clinopyroxene MgCaSi2O6, Ca-site vacancy (V_Ca) by DFT-HSE06 => (1-/2-) CTL above the VBM 1.53 eV, (1-/2-) CTL below the CBM 5.48 eV
CuCdGaS3 (Cm), N on S's site, site 2a at 0.15 0 0.87 by r²SCAN with HSE06 band edges (remark: further charges may be stable) => (0/1-) CTL above the VBM 0.17 eV, (0/1-) CTL below the CBM 1.25 eV